First-principles data

AM05 run on scandium indium nitride Sc3InN4 in P-43m finished: unit cell volume = 117.1 Å³, number of formula units Z = 1